DFT results

Task: estimate the DFT-r2SCAN result for cubic PaNi₂ [Fd-3m].
Answer: unit cell volume 353.3 Å³, number of formula units Z 8 and volume per atom 14.72 Å³

Task: estimate the DFT-PBEsol result for trigonal Si₅Sn [P3m1].
Answer: unit cell volume (6 atoms) 133.0 Å³

Task: estimate the rev-vdW-DF2 result for Ag3Ge [Pm-3m].
Answer: unit cell volume 71.20 Å³, number of atoms in the cell 4 and volume per atom 17.80 Å³

Task: estimate the MACE-MPA-0 (machine-learned potential) result for tetragonal Ti₂WHf₃ [P4/mmm].
Answer: volume of the conventional unit cell (6 atoms) 118.2 Å³

Task: estimate the DFT-r2SCAN result for orthorhombic Sn₂GeO₆ [Pbcn].
Answer: unit cell volume (36 atoms) 393.5 Å³

Task: estimate the SevenNet-0 (machine-learned potential) result for orthorhombic Sc₃RhGaAl₂Ge₂ [Amm2].
Answer: volume of the unit cell 314.2 Å³, number of formula units Z 2 and volume per atom 17.45 Å³

Task: estimate the DFT-r2SCAN result for trigonal NaLi₃Zr₂N₄ [P3m1].
Answer: unit cell volume 112.9 Å³, number of formula units Z 1 and volume per atom 11.29 Å³

Task: estimate the r2SCAN+D3 result for orthorhombic LaPt [Cmcm].
Answer: volume of the conventional unit cell (8 atoms) 198.7 Å³